DFT results

* BaZnGa2Ge (F222), ordered, space group I-4m2: OFR2 theoretical band gap 0.00 eV
* IrCo3Ni2 (P3m1), (11-20) surface, slab thickness = 7.7 Å: HISS theoretical band gap 0.00 eV
* fluorite-type gold dialuminide, under +4.5% shear between [001] and [110]: SCAN theoretical band gap 0.00 eV [lab value: unstrained AuAl2 (Fm-3m): band gap = 0 eV (a metal, no gap)]
* Zn2GaAl3O8 (Cm), at the lattice parameters of Zn2InAl3O8: r²SCAN theoretical band gap 2.72 eV